DFT results

| compound | space group | method | result |
|---|---|---|---|
| KAg2RhCl6 | R-3, no. 148 | r2SCAN+rVV10 | ⟨V_Bader⟩(K) 21.5 Å³; ⟨V_Bader⟩(Ag) 20.1 Å³; ⟨V_Bader⟩(Rh) 13.1 Å³; ⟨V_Bader⟩(Cl) 28.3 Å³ |
| K2Sb2TeSe3 | P1, no. 1 | r2SCAN+rVV10 | ⟨V_Bader⟩(K) 22.1 Å³; ⟨V_Bader⟩(Sb) 30.1 Å³; ⟨V_Bader⟩(Te) 47.8 Å³; ⟨V_Bader⟩(Se) 40.0 Å³ |
| Pd5PtCu6 | C2/m | r2SCAN | ⟨V_Bader⟩(Pd) 15.0 Å³; ⟨V_Bader⟩(Pt) 17.1 Å³; ⟨V_Bader⟩(Cu) 11.5 Å³ |
| LaAu2Sb | Pmmn, no. 59 | r2SCAN | ⟨V_Bader⟩(La) 21.6 Å³; ⟨V_Bader⟩(Au) 25.0 Å³; ⟨V_Bader⟩(Sb) 25.1 Å³ |
| Ca2Au3In5 | Cmc2_1, no. 36 | r2SCAN | ⟨V_Bader⟩(Ca) 14.5 Å³; ⟨V_Bader⟩(Au) 28.6 Å³; ⟨V_Bader⟩(In) 23.5 Å³ |
| CaSc2Te4 | Imma | r2SCAN+rVV10 | ⟨V_Bader⟩(Ca) 14.2 Å³; ⟨V_Bader⟩(Sc) 11.9 Å³; ⟨V_Bader⟩(Te) 44.6 Å³ |
| ZrCoZnIn | F-43m, no. 216 | r2SCAN | ⟨V_Bader⟩(Zr) 14.8 Å³; ⟨V_Bader⟩(Co) 16.8 Å³; ⟨V_Bader⟩(Zn) 15.6 Å³; ⟨V_Bader⟩(In) 18.8 Å³ |
| La3RuSb | Pnma, no. 62 | r2SCAN+rVV10 | ⟨V_Bader⟩(La) 25.5 Å³; ⟨V_Bader⟩(Ru) 31.2 Å³; ⟨V_Bader⟩(Sb) 42.0 Å³ |
| Ca3Pd2In2 | Pbcm, no. 57 | r2SCAN | ⟨V_Bader⟩(Ca) 15.5 Å³; ⟨V_Bader⟩(Pd) 30.3 Å³; ⟨V_Bader⟩(In) 34.2 Å³ |
| Fe7Ni3 | C2/m, no. 12 | r2SCAN | ⟨V_Bader⟩(Fe) 11.2 Å³; ⟨V_Bader⟩(Ni) 12.2 Å³ |
| Ca2Zn5In | Cmcm, no. 63 | r2SCAN | ⟨V_Bader⟩(Ca) 14.7 Å³; ⟨V_Bader⟩(Zn) 20.1 Å³; ⟨V_Bader⟩(In) 34.5 Å³ |
| Ce2MgNi2 | P4/mbm, no. 127 | r2SCAN | ⟨V_Bader⟩(Ce) 22.0 Å³; ⟨V_Bader⟩(Mg) 12.4 Å³; ⟨V_Bader⟩(Ni) 22.6 Å³ |
| FeTa3S6 | P6_322, no. 182 | r2SCAN | ⟨V_Bader⟩(Fe) 10.6 Å³; ⟨V_Bader⟩(Ta) 13.0 Å³; ⟨V_Bader⟩(S) 21.3 Å³ |
| Ba2SrAlO | P4/mmm, no. 123 | r2SCAN+rVV10 | ⟨V_Bader⟩(Ba) 30.0 Å³; ⟨V_Bader⟩(Sr) 22.1 Å³; ⟨V_Bader⟩(Al) 54.6 Å³; ⟨V_Bader⟩(O) 16.6 Å³ |
| Ag2Sn3Se4 | C2/m, no. 12 | r2SCAN+rVV10 | ⟨V_Bader⟩(Ag) 19.8 Å³; ⟨V_Bader⟩(Sn) 23.8 Å³; ⟨V_Bader⟩(Se) 27.8 Å³ |
| RbBiBe2F8 | R32 | r2SCAN | ⟨V_Bader⟩(Rb) 26.4 Å³; ⟨V_Bader⟩(Bi) 17.6 Å³; ⟨V_Bader⟩(Be) 1.3 Å³; ⟨V_Bader⟩(F) 16.1 Å³ |
| Pd8Al2S | C2/m, no. 12 | r2SCAN | ⟨V_Bader⟩(Pd) 17.2 Å³; ⟨V_Bader⟩(Al) 5.9 Å³; ⟨V_Bader⟩(S) 13.6 Å³ |
| BaMg6Al2 | P4/mmm | r2SCAN | ⟨V_Bader⟩(Ba) 29.5 Å³; ⟨V_Bader⟩(Mg) 17.7 Å³; ⟨V_Bader⟩(Al) 45.5 Å³ |
| Hf4Mo2C3As3 | C2/c | r2SCAN | ⟨V_Bader⟩(Hf) 12.1 Å³; ⟨V_Bader⟩(Mo) 13.7 Å³; ⟨V_Bader⟩(C) 12.8 Å³; ⟨V_Bader⟩(As) 21.3 Å³ |
| Ti5VIr6 | Immm, no. 71 | r2SCAN | ⟨V_Bader⟩(Ti) 8.7 Å³; ⟨V_Bader⟩(V) 10.3 Å³; ⟨V_Bader⟩(Ir) 20.5 Å³ |
| Ti6MoAl5 | Cmmm, no. 65 | r2SCAN | ⟨V_Bader⟩(Ti) 12.4 Å³; ⟨V_Bader⟩(Mo) 22.6 Å³; ⟨V_Bader⟩(Al) 18.9 Å³ |
| NaSr3OsO6 | R-3c, no. 167 | r2SCAN | ⟨V_Bader⟩(Na) 7.9 Å³; ⟨V_Bader⟩(Sr) 16.6 Å³; ⟨V_Bader⟩(Os) 10.5 Å³; ⟨V_Bader⟩(O) 14.6 Å³ |
| CaAg2 | P6/mmm, no. 191 | r2SCAN | ⟨V_Bader⟩(Ca) 14.8 Å³; ⟨V_Bader⟩(Ag) 27.6 Å³ |
| Ba3Ti4O9 | C2, no. 5 | r2SCAN+U | ⟨V_Bader⟩(Ba) 22.2 Å³; ⟨V_Bader⟩(Ti) 8.4 Å³; ⟨V_Bader⟩(O) 12.9 Å³ |